Calculated properties

When Sr2CoPoO6 [No. 14] is calculated with HSE06, the calculated smallest direct band-gap energy E_g,dir is 1.15 eV and the calculated fundamental gap including spin–orbit effects is 1.17 eV.
When ammonium tetrafluoroaluminate (NH4AlF4) [No. 135] is calculated with HSE06, the calculated smallest direct band-gap energy E_g,dir is 9.45 eV and the calculated fundamental gap including spin–orbit effects is 9.44 eV.
When BaAgAsTe3 [No. 11] is calculated with HSE06, the calculated smallest direct band-gap energy E_g,dir is 0.89 eV, the calculated fundamental gap including spin–orbit effects is 0.52 eV and the calculated smallest same-k valence-to-conduction gap with SOC is 0.81 eV.
When HgMnI3 [No. 2] is calculated with HSE06, the calculated smallest direct band-gap energy E_g,dir is 2.77 eV and the calculated fundamental gap including spin–orbit effects is 2.62 eV.